Computed values

ScTaFe2 intermetallic [P4/mmm, No. 123]
functional: r2SCAN
energy above the hull (EAH): 140 meV/atom
crystal binding energy relative to isolated atoms: 5.31 eV atom⁻¹
DOS at the Fermi level: 0.31 per eV per atom
Sommerfeld constant without mass enhancement: 2.92 mJ/(mol K²)
ρ: 9.78 g/cm3
formation energy with SOC: 0.008 eV atom⁻¹